DFT results

At the GGA-PBEsol level, NbCo2 (Immm) shows a net magnetic moment of 1.53 μB per formula unit.
At the r²SCAN level, NbNi6As (Pm-3m, #221) shows a magnetic moment per formula unit of 0.00 μB.
At the r²SCAN level, Mg7SiN6 (Ibam, #72) shows a total magnetic moment of 0.00 μB per formula unit.
According to r²SCAN, ZrMn2Pd9 (P4/mmm, #123) (remark: another spin order may be lower) has a magnetic moment of 9.24 μB per formula unit.
According to GGA-PBE, LiGaVS4 (Imma) (remark: another spin order may be lower) has a total spin moment of 1.01 μB per formula unit.
According to r²SCAN, TlAuUNTe (P4/nmm, #129) (remark: the magnetic order is undecided) has a total spin moment of 0.00 μB/formula unit.
According to r²SCAN+D4, CdSb (R-3m, #166) has a net moment of 0.00 μB per formula unit.
According to HSE, Ru4Co5 (I4/mmm, #139) (remark: another spin order may be lower) has a net moment of 13.32 μB/formula unit.
At the GGA-PBEsol level, Hf2FeIr (Fm-3m, #225) shows a total spin moment per formula unit of 0.96 μB.
At the r²SCAN+U level, CrRh3O6 (P2_1/c, #14) shows a magnetic moment per formula unit of 0.00 μB.
According to r²SCAN+rVV10, Ca3Bi2O (Cmcm) has a net magnetic moment per formula unit of 0.00 μB.
At the r²SCAN+rVV10 level, MnCuZnP2 (P2/m, #10) shows a total magnetic moment per formula unit of 4.16 μB.
According to LDA+U, Li2MnCl4 (I-4) (remark: another spin order may be lower) has a total magnetic moment of 5.00 μB/formula unit.
According to r²SCAN, YNi4In (F-43m, #216) has a magnetic moment of 0.00 μB per formula unit.
At the r²SCAN+rVV10 level, NbTe2 (P6_3/mmc, #194) (remark: the magnetic order is undecided) shows a total spin moment of 0.9 μB/formula unit.
At the HSEsol level, Cd15Zn16AlPTe31 (Cm, #8) shows a magnetic moment of 0.00 μB/formula unit.
At the HSE level, Y2SiTe (Cmcm, #63) shows a net moment of 0.00 μB per formula unit.
According to r²SCAN, Sr4Mn6WO16 (I-4m2, #119) (remark: another spin order may be lower) has a total spin moment per formula unit of 24.00 μB.
According to r²SCAN, RbBH4 (Pnma, #62) has a net magnetic moment per formula unit of 0.00 μB.
At the r²SCAN level, Lu6RhN4 (I4/mmm, #139) shows a magnetic moment of 0.00 μB/formula unit.
At the optB88-vdW level, CoPt3 (Pm-3m, #221) shows a magnetic moment of 2.78 μB/formula unit.
At the HSEsol level, Cs4RuO4 (I4/m, #87) (remark: not the ground state) shows a total magnetic moment of 2.00 μB/formula unit.
At the DD-RSH-CAM level, GdYO4 (Cm) (remark: another spin order may be lower) shows a magnetic moment per formula unit of 7.00 μB.
According to rev-vdW-DF2, LiWN2 (P6_3/mmc, #194) has a total magnetic moment per formula unit of 0.00 μB.
At the HSE level, delafossite CuInO2 shows a net magnetic moment per formula unit of 0.00 μB.
According to HSE, BaErCuS3 (Cmcm, #63) (remark: 4f moments left out) has a net moment of 0.00 μB per formula unit.
According to r²SCAN+U, Ca2CrSbO6 (R3, #146) has a total spin moment of 0.00 μB/formula unit.
At the r²SCAN+U+rVV10 level, Cs3Fe2Cl9 (P-3m1, #164) shows a total spin moment of 0.00 μB per formula unit.
At the r²SCAN level, Mg8In (C2/m, #12) shows a total magnetic moment of 0.00 μB/formula unit.
According to r²SCAN, KScMo2O8 (P-3m1, #164) has a total magnetic moment of 0.00 μB/formula unit.
At the GGA-PBE level, spinel LiTiS2 shows a total magnetic moment of 0.23 μB per formula unit.
At the optB86b-vdW level, ScSbMn2O6 (R3) (remark: not the ground state) shows a net moment of 10.0 μB/formula unit.